NdWN3 (space group Pna2_1, orthorhombic), gap: own, wavelength: 1550, thickness: 500 | r2SCAN with independent particles and r2SCANh's gap, at long wavelengths | static refractive index in the independent-particle approximation 3.25 | Δn(ω→0) in the IPA 0.265